Computed values

Q: What does OFR2 give for RuBaN₃ [Pmc2₁]?
A: The volume of the conventional unit cell (Z = 2) is 175.4 Å³ and the volume per atom is 17.54 Å³.